Crystal  Symmetry  Functional  Remark  Result
monoclinic Cl2H4MnO2  No. 12  PBEsol  other calculations of this phase find no net moment  total spin moment per formula unit 5.00 μB
orthorhombic protactinium rhodium germanide PaRhGe  No. 62  r2SCAN  -  net moment per formula unit 0.00 μB
rhombohedral KCu4Ga2 intermetallic  No. 166  r2SCAN+rVV10  -  total magnetic moment per formula unit 0.00 μB
monoclinic sodium lanthanum uranium sulfide Na3LaU2S6  No. 12  r2SCAN  -  net moment per formula unit 6.0 μB
KCoO2  I-42d  r2SCAN+U  -  magnetic moment 0.00 μB per formula unit
hexagonal Ni2SiTe2  No. 194  r2SCAN+rVV10  -  net moment per formula unit 0.00 μB
triclinic FeMnO24P6Sb2Ti  No. 1  r2SCAN+U  the magnetic order is undecided  total moment μ_tot 9.00 μB per formula unit
MnZn3Te4  P-42m  r2SCAN+rVV10  -  total moment μ_tot 0.00 μB per formula unit
La5Ni2Sn4  Pbam  PBE  -  net magnetic moment 0.00 μB/formula unit
AlCoRhNi  Pmmm  HISS  doubtful: it relaxed to a cell whose proportions differ from the given one's by over 8%; another spin order may be lower  total spin moment per formula unit 2.89 μB
Ti6Ga2C  P4/mmm  PBEsol  -  net magnetic moment 0.00 μB/formula unit
hexagonal cesium manganese triiodide  No. 194  r2SCAN+U  -  net magnetic moment 0.00 μB per formula unit
LaIBr2  Cmcm  r2SCAN+rVV10  -  net moment 0.00 μB/formula unit
tetragonal VFe6Co intermetallic  No. 123  r2SCAN  -  net magnetic moment per f.u. 15.06 Bohr magnetons
hexagonal magnesium copper arsenide MgCuAs  No. 186  r2SCAN  -  total magnetic moment per formula unit 0.00 μB
rhombohedral ferric fluoride  No. 167  HSE06  -  total spin moment per formula unit 0.00 μB